Calculated properties

NbZr2Ru4Ge2Si2 [Immm] by r2SCAN meta-GGA → cell volume 345.7 Å³, number of atoms in the cell 22